- NbCoPtAl (Pmmm): r2SCAN cell volume 57.24 Å³, number of atoms in the cell 4
- trigonal Zn3In2S6 (P3m1, No. 156): r2SCANh volume of the conventional unit cell 236.8 Å³, number of atoms in the cell 11
- trigonal Pt2In3 (P-3m1, No. 164): PBEsol volume of the unit cell (5 atoms) 98.71 Å³
- trigonal Ga6PAs3Sb2 (P3m1, No. 156): PBEsol cell volume 289.5 Å³, number of atoms in the cell 12
- ilmenite zinc metastannate: PBEsol conventional cell volume (hexagonal axes, Z = 6) 352.3 Å³, volume per atom 11.74 Å³
- monoclinic BeGa2GeN4 (Pc, No. 7): r2SCAN+rVV10 conventional cell volume 163.0 Å³, number of atoms in the cell 16, volume per atom 10.19 Å³
- monoclinic C3H6N4O5 (P21/c, No. 14): r2SCAN+rVV10 conventional cell volume (Z = 4) 629.3 Å³
- TlAsS2 (P21/c): PBEsol conventional cell volume (Z = 8) 799.7 Å³
- Ba2Bi2O2Te3 (C2/m): HSE06+D3 cell volume V 511.7 Å³, number of atoms in the cell 18, volume per atom 28.43 Å³
- trigonal LaGa2Si2 (P-3m1, No. 164): PBEsol (remark: doubtful: two programs disagree under PBEsol) cell volume 107.3 Å³, number of atoms in the cell 5
- trigonal Ag2AuSn (P3m1, No. 156): r2SCAN unit-cell volume 78.25 Å³, number of atoms in the cell 4
- orthorhombic NbMoO4 (Cmmm, No. 65): r2SCAN+U unit cell volume 143.6 Å³, number of atoms in the cell 12